DFT results

With PBE+D3, we obtain for the (11-20) surface of Al2AsSb in P3m1 (8.4 Å film) a valence band maximum below the vacuum level of 5.17 eV.